Computed values

Within r2SCAN, Ba$_{3}$Pd$_{8}$Pt (R$\bar{3}$m) is found to have a permittivity at 633 nm (ε1) of 0.70 and a permittivity at 633 nm (ε2) of 19. Within r2SCAN, YScPt2Ga4 (Amm2) is found to have a permittivity at 633 nm (ε1) of 1.4 and a permittivity at 633 nm (ε2) of 23. LaRu2B2 (Fddd) was studied in r2SCAN, where its permittivity at 633 nm (ε1) equals 11 and its permittivity at 633 nm (ε2) equals 22. Within r2SCAN, HfZr2In (P4/mmm) is found to have a permittivity at 633 nm (ε1) of 0.00 and a permittivity at 633 nm (ε2) of 22. HfPd$_{5}$In$_{4}$ (P4/mmm) was studied in r2SCAN, where its permittivity at 633 nm (ε1) equals -7.9 and its permittivity at 633 nm (ε2) equals 11. Within r2SCAN, RhCuAg (P4/nmm) is found to have a permittivity at 633 nm (ε1) of -18 and a permittivity at 633 nm (ε2) of 21. Mg$_{3}$Zr$_{2}$Ga$_{3}$ (Pmmm) was studied in r2SCAN, where its permittivity at 633 nm (ε1) equals 6.4 and its permittivity at 633 nm (ε2) equals 21. Within r2SCAN, Ta$_{5}$Mn$_{4}$Pd (P4/mmm) is found to have a permittivity at 633 nm (ε1) of 12 and a permittivity at 633 nm (ε2) of 29. Within r2SCAN, CaIn$_{3}$Sn$_{2}$ (Cmmm) is found to have a permittivity at 633 nm (ε1) of -33 and a permittivity at 633 nm (ε2) of 21. Zr$_{2}$Cu$_{3}$ (P4/nmm) was studied in r2SCAN, where its permittivity at 633 nm (ε1) equals 3.2 and its permittivity at 633 nm (ε2) equals 24. ScMg$_{14}$Ag (P4/mmm) was studied in r2SCAN, where its permittivity at 633 nm (ε1) equals -27 and its permittivity at 633 nm (ε2) equals 17. Within r2SCAN, YPd$_{9}$In$_{2}$ (P4/mmm) is found to have a permittivity at 633 nm (ε1) of 1.8 and a permittivity at 633 nm (ε2) of 25. Mg$_{2}$Pt$_{3}$Sb (R$\bar{3}$m) was studied in r2SCAN, where its permittivity at 633 nm (ε1) equals -7.5 and its permittivity at 633 nm (ε2) equals 21. Ti$_{3}$NbIn$_{2}$N$_{2}$ (P3m1) was studied in r2SCAN, where its permittivity at 633 nm (ε1) equals 4.8 and its permittivity at 633 nm (ε2) equals 24. Within r2SCAN, Sc$_{6}$GeAs$_{5}$ (C2/m) is found to have a permittivity at 633 nm (ε1) of 6.4 and a permittivity at 633 nm (ε2) of 11. Within r2SCAN, LaCoAl5 (P4/mmm) is found to have a permittivity at 633 nm (ε1) of 9.7 and a permittivity at 633 nm (ε2) of 18. Within r2SCAN, TiMnFeGa (F$\bar{4}$3m) is found to have a permittivity at 633 nm (ε1) of 0.85 and a permittivity at 633 nm (ε2) of 20. Sc$_{5}$IrAg$_{4}$ (P4/mmm) was studied in r2SCAN, where its permittivity at 633 nm (ε1) equals -2.7 and its permittivity at 633 nm (ε2) equals 7.0. Within r2SCAN, Ca$_{2}$CuGa$_{7}$ (P4mm) is found to have a permittivity at 633 nm (ε1) of -0.13 and a permittivity at 633 nm (ε2) of 34. Ti$_{6}$AuSb$_{2}$ (P$\bar{6}$2m) was studied in r2SCAN, where its permittivity at 633 nm (ε1) equals -1.6 and its permittivity at 633 nm (ε2) equals 21. Within r2SCAN, NiCu3 (C2/m) is found to have a permittivity at 633 nm (ε1) of -11 and a permittivity at 633 nm (ε2) of 18. CaRhAs2 (P4/nmm) was studied in r2SCAN, where its permittivity at 633 nm (ε1) equals 0.39 and its permittivity at 633 nm (ε2) equals 10. Ca$_{2}$PdAl (R3m) was studied in r2SCAN+rVV10, where its permittivity at 633 nm (ε1) equals -8.9 and its permittivity at 633 nm (ε2) equals 4.4. La2PtSi (P21/m) was studied in r2SCAN, where its permittivity at 633 nm (ε1) equals 0.08 and its permittivity at 633 nm (ε2) equals 16. Sr$_{3}$Au$_{2}$Al$_{4}$ (C2/m) was studied in r2SCAN, where its permittivity at 633 nm (ε1) equals -6.0 and its permittivity at 633 nm (ε2) equals 15. Within r2SCAN, La$_{2}$Au$_{5}$Si$_{3}$ (Ibam) is found to have a permittivity at 633 nm (ε1) of -0.47 and a permittivity at 633 nm (ε2) of 15. Within r2SCAN, Ti$_{2}$Pd$_{4}$Cu$_{3}$ (C2/m) is found to have a permittivity at 633 nm (ε1) of 4.0 and a permittivity at 633 nm (ε2) of 26. Sc4NiGa12 (Im-3m) was studied in r2SCAN, where its permittivity at 633 nm (ε1) equals -4.1 and its permittivity at 633 nm (ε2) equals 28. Within r2SCAN, Ni5Zn (Cmmm) is found to have a permittivity at 633 nm (ε1) of -13 and a permittivity at 633 nm (ε2) of 20. Ca2Pd3Ga4Sn (P-4m2) was studied in r2SCAN, where its permittivity at 633 nm (ε1) equals -10 and its permittivity at 633 nm (ε2) equals 11. LiRuO2 (Pnnm) was studied in r2SCAN, where its permittivity at 633 nm (ε1) equals 5.0 and its permittivity at 633 nm (ε2) equals 9.4. Within r2SCAN, Ba$_{4}$SrInAl$_{5}$ (P$\bar{6}$m2) is found to have a permittivity at 633 nm (ε1) of -0.40 and a permittivity at 633 nm (ε2) of 17.